compound & symmetry & functional & result \\
\hline
trigonal TiS2 & P-3m1 & PBE+D3(BJ) & volume of the unit cell (Z = 1) 53.81 Å³ \\
ordered inverse spinel Zn2SnO4 & P4122 & r2SCAN & cell volume V 324.0 Å³; number of atoms in the cell 28 \\
monoclinic Tb3Rh7Si4 & C2/m & r2SCAN & cell volume V 452.8 Å³; number of formula units Z 2 \\
cubic MgZrRu4 & F-43m & r²SCAN+D3(BJ)-ATM & cell volume V 381.2 Å³; number of formula units Z 4 \\
Ru5CoPd3Pt & Pmm2 & PBEsol & volume of the unit cell (10 atoms) 135.9 Å³ \\
tetragonal TaAs2 & I4/mmm & PET-OMat-S (machine-learned potential) & cell volume V (Z = 2) 102.1 Å³; volume per atom 17.01 Å³ \\
cubic W3Pt & Pm-3m & PBEsol & conventional cell volume (Z = 1) 61.57 Å³ \\
tetragonal InAsO4 & I-4 & MACE-MPA-0 (machine-learned potential) & volume of the conventional unit cell 245.5 Å³; number of formula units Z 2; volume per atom 20.46 Å³ \\